Calculations on hexagonal Y-Ir-Ni-Al compound Y<sub>3</sub>IrNi<sub>2</sub>Al<sub>3</sub> (space group No. 189) with PBEsol+DMFT yield a Sommerfeld coefficient γ of 15.228 mJ/(mol K²).

With r²SCAN, we obtain for Ta5Nb6Rh (space group Cmmm) an energy above the ground-state hull of 45 meV atom⁻¹, a cohesive energy of the solid of 7.08 eV per atom, a total density of states (TDOS) at E<sub>F</sub> of 1.01 per eV per atom, a bare linear specific-heat coefficient γ<sub>b</sub> of 28.6 mJ/(mol K²), a ρ of 12.31 g/cc and a spin-orbit-corrected formation energy per atom of -0.098 eV per atom.

Calculations on orthorhombic LuCN<sub>2</sub>F (space group No. 63) with PET-OMAD-S (machine-learned potential) (remark: doubtful: it relaxed to a cell whose proportions differ from the given one's by over 8%) yield a lowest q = 0 optical phonon frequency ν<sub>opt</sub> (minus sign if imaginary) of 83.76 cm⁻¹, a mean coefficient of linear thermal expansion at T = 300 K of 0.821 ×10⁻⁶ K⁻¹, a macroscopic Grüneisen parameter at 300 K of 0.052, a C<sub>P</sub>(T = 300 K) of 91.00 J/(mol K) and an entropy at 298.15 K of 106.20 J/(mol K).

With r²SCAN, we obtain for MnNiSn (space group F-43m) an energy above the ground-state hull of 0.0 meV atom⁻¹, a cohesive energy of the solid of 3.91 eV per atom, a total density of states (TDOS) at E<sub>F</sub> of 0.60 per eV per atom, a bare linear specific-heat coefficient γ<sub>b</sub> of 4.23 mJ/(mol K²), a ρ of 7.52 g/cc and a spin-orbit-corrected formation energy per atom of -0.199 eV per atom.